Calculated properties

monoclinic NaVCl2F4 (C2/m, #12); r2SCAN shifted to the HSE06 gap; refractive index at 589 nm (at 3° from c): 1.71; refractive index at 589 nm (along b): 1.71; refractive index at 589 nm (nearly perpendicular to the bc plane): 2.65
trigonal RbLiTeI6 (P312, #149); r2SCAN shifted to the HSE06 gap with spin–orbit coupling; refractive index at 589 nm (across c): 3.38; refractive index at 589 nm (along c): 2.93